Ga$_3$ScO$_6$ (No. 146) / r2SCAN, averaged at 300 K / avg. m$_h$* 3.25 m_e